With LDA, we obtain for CrRh2Ni9 in P4/mmm (remark: doubtful) a unit cell volume (12 atoms) of 128.0 Å³. Calculations on rhombohedral Al3CuCo3 in R3m with PET-OMat-S (machine-learned potential) yield a conventional cell volume (hexagonal axes) of 266.6 Å³ and a number of formula units Z of 3. Calculations on monoclinic HgC4N3H5Cl2 in P21/m with r2SCAN+rVV10 yield a volume of the unit cell of 361.8 Å³, a number of formula units Z of 2 and a volume per atom of 12.06 Å³. With GGA-PBEsol, we obtain for trigonal In5AlP6 in P-31m a unit cell volume (12 atoms) of 238.8 Å³. With r²SCAN, we obtain for monoclinic Y3TbS6 in P21/m a volume of the conventional unit cell of 465.4 Å³ and a number of atoms in the cell of 20. Calculations on orthorhombic Fe4NiTe4 in Pmm2 with r²SCAN yield a unit cell volume (Z = 1) of 195.6 Å³. Calculations on cubic GaAuLi2 in F-43m with PW91 yield a unit cell volume of 243.0 Å³, a number of atoms in the cell of 16 and a volume per atom of 15.19 Å³. With r2SCAN+rVV10, we obtain for monoclinic HgCs2IBr3 in P21/m a volume of the unit cell of 571.5 Å³, a number of atoms in the cell of 14 and a volume per atom of 40.82 Å³. Calculations on hexagonal TcCl3 in P-62m with r2SCAN+rVV10 yield a volume of the unit cell (Z = 2) of 186.0 Å³. Calculations on ZrNbF6 in Fm-3m with GGA-PBE yield a volume of the unit cell of 584.1 Å³ and a number of formula units Z of 4. Calculations on rhombohedral CrCaBr6 in R-3 with r²SCAN yield a volume of the conventional unit cell (hexagonal axes) of 690.8 Å³ and a number of formula units Z of 3. Calculations on orthorhombic Ti2ZrHfO8 in Pmm2 with SevenNet-l3i5 (machine-learned potential) yield a unit cell volume of 123.4 Å³ and a number of formula units Z of 1. With GGA-PBE, we obtain for tetragonal NiPdGe in P4/nmm a conventional cell volume of 84.17 Å³, a number of formula units Z of 2 and a volume per atom of 14.03 Å³. With r2SCAN+rVV10, we obtain for triclinic WIr2Te6 in P-1 a unit-cell volume (18 atoms) of 472.9 Å³. Calculations on CuGeAsS in R3m with r²SCAN yield a volume of the conventional unit cell (hexagonal axes) of 240.6 Å³ and a number of formula units Z of 3. With BEEF-vdW, we obtain for Pd2Cu3 in I4/mmm a cell volume (10 atoms) of 137.4 Å³. With GGA-PBE, we obtain for rhombohedral In2Li3 in R-3m a cell volume V (hexagonal axes) of 288.0 Å³ and a number of atoms in the cell of 15. With GGA-PBE, we obtain for NiSc4BN4 in P4/nmm a unit-cell volume (20 atoms) of 220.0 Å³. With GAM, we obtain for cubic Ir3W in Pm-3m a cell volume (Z = 1) of 58.29 Å³. With PBE+D3(BJ)-ATM, we obtain for hexagonal AlGaIn2Se6 in P-6m2 a unit cell volume of 245.8 Å³ and a number of formula units Z of 1. Calculations on cubic InCuNiCo in F-43m with GGA-PBEsol yield a cell volume V of 205.1 Å³ and a number of atoms in the cell of 16. Calculations on SrScP in P4/nmm with GGA-PBEsol yield a conventional cell volume (Z = 2) of 162.9 Å³ and a volume per atom of 27.15 Å³. Calculations on H2InCrO4 in Pm with MACE-MPA-0 (machine-learned potential) yield a unit-cell volume of 73.98 Å³ and a number of atoms in the cell of 8. Calculations on monoclinic ScAg5Sr2S6 in C2/m with r²SCAN yield a cell volume of 600.9 Å³ and a number of atoms in the cell of 28.